DFT results

Pt₃RhSr₂Zn₄ (P-4m2, no. 115)
functional: r²SCAN
CIELAB lightness: 81
CIELAB a* (+ red, − green): 1
b*: 5
CIELAB chroma: 6

NbNiRhIr (Pmmm)
functional: r²SCAN
CIELAB lightness: 84
CIELAB a* (+ red, − green): -1
b*: 1
CIELAB chroma: 1

GeRh₅Zr₂ (Pbam, no. 55)
functional: r²SCAN
CIELAB lightness: 79
CIELAB a* (+ red, − green): 1
b*: 0.00
CIELAB chroma: 1

Fe₃Si (Immm, no. 71)
functional: r²SCAN
CIELAB lightness: 79
CIELAB a* (+ red, − green): 0.00
b*: 4
CIELAB chroma: 4

ThCr2Si2-type As₂BaNi₂
functional: r²SCAN
CIELAB lightness: 65
CIELAB a* (+ red, − green): 2
b*: 7
CIELAB chroma: 7

AlErNi (P-62m, no. 189)
functional: r²SCAN
CIELAB lightness: 79
CIELAB a* (+ red, − green): -4
b*: 0.00
CIELAB chroma: 4

MgZnZr (I4mm, no. 107)
functional: r²SCAN
CIELAB lightness: 76
CIELAB a* (+ red, − green): 6
b*: -2
CIELAB chroma: 6

Ag₃Al₅Sr₂ (Ibam, no. 72)
functional: r²SCAN
CIELAB lightness: 81
CIELAB a* (+ red, − green): -1
b*: 13
CIELAB chroma: 13